B6 Be1 Mg1 [Imma] / r²SCAN+rVV10 / shear modulus 97 GPa / Young's modulus 241 GPa